First-principles data

cubic NaF(100) deposited on rhombohedral LaCuO2(11-20), lattice match 2; r2SCAN+rVV10 with HSE06 band edges; E_v(film) - E_v(substrate): -3.92 eV; E_c(film) - E_c(substrate): 1.10 eV
cubic Gd2O3(110) deposited on rhombohedral CaCN2(01-12); r2SCAN+rVV10 with HSE06 band edges (remark: 4f levels left out); E_v(film) - E_v(substrate): -1.64 eV; E_c(film) - E_c(substrate): -1.10 eV
hexagonal WSe2(0001) deposited on trigonal AlPO4(0001); r2SCAN+rVV10 with HSE06 band edges; E_v(film) - E_v(substrate): 3.48 eV; E_c(film) - E_c(substrate): -2.95 eV
hexagonal Li3P(0001) deposited on cubic HfO2(111); r2SCAN+rVV10 with HSE06 band edges; E_v(film) - E_v(substrate): 4.31 eV; E_c(film) - E_c(substrate): 0.164 eV
Fm-3m Na2Se(110) on R-3m SrNiF6(10-10); r2SCAN+rVV10 with HSE06 band edges; E_v(film) - E_v(substrate): 3.16 eV; E_c(film) - E_c(substrate): 2.27 eV
trigonal BaMg2P2(0001) deposited on trigonal BaMg2As2(0001), lattice match 3; r2SCAN+rVV10 with HSE06 band edges; E_v(film) - E_v(substrate): -0.511 eV; E_c(film) - E_c(substrate): -0.328 eV
zircon-type ZrSiO4(100) deposited on olivine-type Ca2GeO4(101); r2SCAN+rVV10 with HSE06 band edges; E_v(film) - E_v(substrate): -0.165 eV; E_c(film) - E_c(substrate): 0.872 eV
cubic NbRuSb(100) deposited on tetragonal BaTiO3(100); r2SCAN+rVV10 with HSE06 band edges; E_v(film) - E_v(substrate): 2.71 eV; E_c(film) - E_c(substrate): 0.423 eV